Q: What does HSE06 give for tetragonal scheelite bismuth vanadate?
A: The calculated bandgap energy is 3.29 eV.

Measurements on YBr3 (FeCl3 type, R-3) find a density of 3.95 g/cm³.
Task: estimate the r²SCAN+D4 result for yttrium bromide (YBr3) in C2/m.
Answer: density ρ 3.84 g cm⁻³

Measurements on Co3V2O8 (Cmce) find a density of 4.7 g/cm³ (orthorhombic).
Q: What does r²SCAN+U+rVV10 give for cobalt orthovanadate (Co3V2O8) in Cmce?
A: The density ρ is 4.75 g cm⁻³ and the energy relative to the most stable decomposition products is -29 meV/atom.

Task: estimate the PET-OMAD-S (machine-learned potential) result for SnAl2(11-20) in P6222 (d_slab = 11.2 Å).
Answer: surface energy per unit area 0.58 J m⁻²

Q: What does HSE06 give for RbPaF6 in Cmme?
A: The calculated direct band gap is 6.38 eV.

In experiments on unstrained In0.5Ga0.5P (phase not stated), the band gap is 1.8 eV.
Q: What does HSE06@PBE give for ordered In0.5Ga0.5P in P3m1 (-3% uniaxial deformation along [1-100])?
A: The calculated bandgap energy is 1.21 eV.

Task: estimate the LDA result for Mo3ZrN4 in P-6m2 (remark: doubtful: it includes the strain energy of another functional's geometry).
Answer: ΔE_f -1.15 eV/atom

Task: estimate the r²SCAN+U+rVV10 result for Mn2Se2O7 in C2.
Answer: density ρ 4.30 g cm⁻³ and energy relative to the most stable decomposition products 74 meV/atom